Computed values

## Mo3Tm2Si4 (P2_1/c, no. 14)
DFT (r2SCAN) results
C46: 3.1 GPa

## BiSb3S2Te4 (Pm, no. 6), freestanding sheet, number of layers: 2
HSEsol results
computed direct gap Eg,dir: 0.805 eV

## Zr8C3ON3 (R-3m, no. 166)
DFT (r2SCAN) results
bare plasma frequency ωpl: 4.17 eV
Fermi velocity vF (rms): 4.14 ×10⁵ m/s
ρλ: 13.0 ×10⁻¹⁶ Ω m²
lowest Drude plasma frequency: 3.66 eV
plasma frequency along the direction where it is highest: 4.41 eV
electrical resistivity times electron mean free path (ρ·λ) for transport along the best axis: 11.7 ×10⁻¹⁶ Ω m²

## SrMg2Ni2 (I4/mmm)
DFT (r2SCAN) results
volume-normalized absorption cross section of a small nanosphere in water (400–700 nm): 17 μm²/μm³
volume-normalized absorption cross section of a small nanosphere in water (700–1350 nm): 4.8 μm²/μm³

## Rb2AsP2 (Fmmm)
r2SCAN+rVV10 results
volume: 32 Å^3/atom

## BeZnSi2P4 (I-4)
HSE06 with spin–orbit coupling results
intrinsic Seebeck coefficient at 900 K: -149 μV K⁻¹

## AlAg2La8 (C2/m, no. 12)
DFT (r2SCAN) results
La 5d orbital occupancy per atom: 2.3
barycentre of the filled part of the La 5d band referenced to the Fermi energy: -1.04 eV
La 4f orbital occupancy per atom: 0.1
barycentre of the filled part of the La 4f band referenced to the Fermi energy: -0.73 eV
Ag 4d orbital occupancy per atom: 9.7
barycentre of the filled part of the Ag 4d band referenced to the Fermi energy: -4.98 eV

## Al2Sr3P4 (C2/c, no. 15), T = 600 K
DFT (r2SCAN) results
frequency below which phonons contribute 50% of κL in 100 nm grains: 47 cm^-1
frequency below which phonons contribute 90% of κL in 100 nm grains: 175 cm^-1

## AgSrTeF (P4/nmm, no. 129), electron carriers
r2SCAN with spin–orbit coupling results
S at carrier concentration 1e+18 cm⁻³ and T = 300 K: -323 μV K⁻¹
S at carrier concentration 1e+19 cm⁻³ and T = 300 K: -144 μV K⁻¹
S at carrier concentration 1e+20 cm⁻³ and T = 300 K: -40 μV K⁻¹

## PuCeBr5 (P2_1/m, no. 11)
r2SCAN+rVV10 results
bare plasma frequency ωpl: 0.16 eV
Fermi velocity vF (rms): 0.42 ×10⁵ m/s
ρλ: 924 ×10⁻¹⁶ Ω m²
lowest Drude plasma frequency: 0.07 eV
plasma frequency along the direction where it is highest: 0.21 eV
electrical resistivity times electron mean free path (ρ·λ) for transport along the best axis: 534 ×10⁻¹⁶ Ω m²

## 1T-HfS2 (P-3m1)
HSE06 with spin–orbit coupling results
relaxation-time-normalized electrical conductivity of the undoped crystal parallel to the a axis at 900 K: 0.00025 ×10¹⁸ per Ω m s
intrinsic σ/τ along c at 900 K: 0.00020 ×10¹⁸ per Ω m s

## MoSbO5 (P2_1/c, no. 14)
r2SCAN+U shifted to the HSE06 gap results
computed energy difference ΔE (absorption onset minus band gap): 0.10 eV
energy at which direct absorption first reaches 10 per micrometre: 3.84 eV
direct contribution to the absorption coefficient at 589 nm: 0.00 per μm
limiting efficiency of a 0.5-micrometre-thick solar cell based on the direct absorption spectrum: 12.7 %

## ZnInGaO4 (R3m), Mn on Zn's site
hybrid DFT (HSE06) results
zero-phonon transition energy for hole capture by the q = 0 defect: 2.10 eV
reorganization energy for hole capture by the q = 0 defect: 1.41 eV
mean phonon energy ħω for hole capture at q = 0: 54 meV
lower-bound Huang-Rhys factor for capture of a hole by the defect with charge 0: 26.0
classical barrier for nonradiative hole capture in charge state 0: 0.09 eV

## SnNi4Y (F-43m, no. 216)
DFT (r2SCAN) results
bare plasma frequency ωpl: 3.03 eV
Fermi velocity vF (rms): 2.54 ×10⁵ m/s
ρλ: 14.8 ×10⁻¹⁶ Ω m²

## Pt3NiY4 (Pm, no. 6)
DFT (r2SCAN) results
computed Eg: 0.0 eV

## Zn2Zr7HfMg2 (I4mm, no. 107), uniaxial strain ∥ [001]: +2%
MACE-MPA-0 (machine-learned potential) results
remark: without LO-TO splitting
ω_max(Γ): 228 cm^-1

## SnMg4Sr2Ge3 (P-4m2, no. 115)
DFT (r2SCAN) results
DOS at EF: 0.18 per eV per atom

## C16H16N2O2 (P-1, no. 2)
r2SCAN+rVV10 results
me* at 3° from b: 0.72 mₑ
electron effective mass at 11° from [10−1]: 11 mₑ
electron effective mass at 28° from [111]: 17 mₑ

## NaP15(1-10) (P-1, no. 2), a half-occupied layer of P termination above 2 P, 2 P, P, a half-occupied layer of P and 2 P, from the bulk band edges
r2SCAN+rVV10 results
valence band maximum below the vacuum level: 5.9 eV

## graphene covered by P4_12_12 SiO2 (101)
r2SCAN+rVV10 results
remark: an idealized interface; this method failed its lab check
inverse areal capacitance of the interface with ions held fixed: 2.2 m²/F
extra SiO₂-equivalent thickness with electronic screening only: 0.7 Å

## VNaS2 (R3m, no. 160), uniaxial strain ∥ [11-20]: -1%
DFT (PBEsol) results
remark: not the ground state
magnetization M: 0.5 μ_B/atom

## Tl7Sb2 (Im-3m, no. 229)
r2SCAN+rVV10 results
N(EF) with SOC: 0.38 per eV per atom

## ZrTi2S4Se2 (P3m1, no. 156), +1% biaxial strain parallel to (0001)
DFT-LDA results
volume: 20 Å^3/atom

## Zn8Au2Ag (Immm, no. 71)
DFT (r2SCAN) results
ρλ along the worst axis: 13.7 ×10⁻¹⁶ Ω m²

## Mo2MnMgO8 (P2, no. 3), +1% biaxial strain parallel to (010)
SevenNet-l3i5 (machine-learned potential) results
E_strained − E_unstrained: 1.497 meV per atom
average in-plane normal stress (+ tensile, − compressive): 2.045 GPa

## Bi10Ca11 (I4/mmm, no. 139)
r2SCAN+rVV10 results
volume: 31 Å^3/atom

## film of Cu3Au (111) on TeO2 (101) (paratellurite type)
r2SCAN+rVV10 results
remark: this method failed a lab check: a work of adhesion's change between two substrates
reversible work per unit area to separate the interface into two free surfaces: 0.76 J/m²
work of adhesion (capped at twice the metal surface energy): 0.76 J/m²
equilibrium contact angle: 122 °

## Bi3Ba5 (P6_3/mcm, no. 193), T = 300 K
r2SCAN+rVV10 results
third-order force as a percentage of the second-order force for classical thermal displacements: 19
4ph percentage of the scattering rate of heat-carrying modes: 23
off-diagonal contribution to lattice thermal conductivity in percent: 23

## Ga3In2P3Se3 (Pmm2, no. 25)
DFT (PBEsol) results
lowest ω_opt(Γ) (< 0 if imaginary): 16.54 cm^-1

## OsHgY2O8 (Cmmm, no. 65)
DFT (r2SCAN) results
average electron effective mass: 1.30 mₑ

## Ti3AgS6 (R-3), (11-20) surface, 8.8 Å film
BEEF-vdW results
remark: doubtful: it includes the strain energy of another functional's geometry
surface energy per unit area: 0.5 J/m²

## Au2CaF12 (P-4m2, no. 115)
r2SCAN+rVV10 results
band-gap shift per unit pressure: -60.6 meV/GPa
computed volumetric deformation potential of the energy gap: 1.10 eV
computed logarithmic volume derivative of the minimum direct bandgap: 1.10 eV
bulk modulus: 18.1 GPa